First-principles data

* Hf1 Ni1 Te4 [P2/c]: r²SCAN+rVV10 cell volume (12 atoms) 330.8 Å³, volume per atom 27.57 Å³
* Ga2 In2 S1 Se3 [R3m]: r²SCAN+D3(BJ) cell volume (hexagonal axes) 626.9 Å³, number of formula units Z 3, volume per atom 26.12 Å³
* Hf1 O6 Sn1 Sr2 [I4/m]: AM05 cell volume (Z = 2) 268.3 Å³
* C1 Hf1 O32 Sc7 V7 [Cm]: r²SCAN cell volume (96 atoms) 1094 Å³, volume per atom 11.40 Å³
* LiC2N3 [Cmcm]: HSE06+D3 cell volume (24 atoms) 270.3 Å³, volume per atom 11.26 Å³
* Zr2CN [Pnnm]: PET-MAD-S 1.6 (machine-learned potential) cell volume 100.6 Å³, number of formula units Z 2
* K3AlF6 [I4/mmm]: r²SCAN cell volume (Z = 2) 331.6 Å³
* Sr2CuO3 (distrontium cuprate) [Immm]: MACE-MPA-0 (machine-learned potential) cell volume 179.3 Å³, number of formula units Z 2
* WCo2 [Fd-3m]: GGA-PBEsol cell volume 279.0 Å³, number of atoms in the cell 24
* Ge2 Mg1 O5 [Cmcm]: r²SCAN cell volume (Z = 4) 338.2 Å³
* Ca8 Mg1 Sr2 [C2/m]: r²SCAN cell volume 950.0 Å³, number of formula units Z 2, volume per atom 43.18 Å³
* rhombohedral BFO: GGA-PBE cell volume (hexagonal axes, Z = 6) 384.0 Å³
* O3 Ru1 Ti1 [R3c]: PBE+U cell volume (hexagonal axes) 317.8 Å³, number of formula units Z 6, volume per atom 10.59 Å³
* Nb1 Y1 [R-3m]: GGA-PBE cell volume (hexagonal axes) 140.3 Å³, number of formula units Z 3, volume per atom 23.38 Å³
* cubic perovskite lead metastannate: GGA-PBE cell volume (Z = 1) 71.35 Å³
* Al1 Br1 Cu1 N1 [R3m]: GGA-PBEsol cell volume (hexagonal axes, Z = 3) 197.5 Å³, volume per atom 16.46 Å³